DFT (r2SCAN) run on Ca2RhH7 (space group Cmmm) finished: heat of formation = -0.50 eV/atom
PET-MAD-S 1.6 (machine-learned potential) run on tantalum (space group Im-3m) finished: polycrystalline longitudinal elastic wave velocity v_l = 3.331 km s⁻¹, transverse elastic wave velocity in the polycrystal = 1.469 km s⁻¹, Debye temperature from elastic constants = 187.9 K; vs expt.: longitudinal speed of sound 4.16 km/s (300 K, Hill average of single-crystal elastic constants), transverse speed of sound 2.03 km/s, Debye temperature 247 K (bcc, 0 K)
r²SCAN+rVV10 run on In₂AgLiSe₄ (space group I-4) finished: theoretical density = 5.13 g/cm^3, signed distance to the hull of all other phases (positive above) = 0 meV/atom, atomization energy per atom = 3.37 eV/atom
anisotropic Eliashberg theory in PBEsol run on NiCaAsH₂ (space group P-6m2) finished: T_c obtained by solving the anisotropic Eliashberg equations = 0.4 K